Simulation summary

* eulytine (bismuth orthosilicate): MPB, on r²SCAN+rVV10 with the gap of HSE06 shortest wavelength at which a waveguide's dispersion is anomalous 632 nm